DFT results

At the DFT (r2SCAN) level, lithium bismuthide [Pm$\bar{3}$n, No. 223] shows a unit cell volume of 153.8 Å³ and a number of atoms in the cell of 8.
According to DFT (r2SCAN), RbPS2 [Cc] has a unit cell volume of 492.9 Å³ and a number of atoms in the cell of 16.
According to DFT (LDA), TiIr$_{2}$Al [Fm$\bar{3}$m, No. 225] has a unit cell volume (Z = 4) of 220.9 Å³.
According to DFT (r2SCAN), UCoGe [Pnma, No. 62] has a unit cell volume of 211.7 Å³ and a number of atoms in the cell of 12.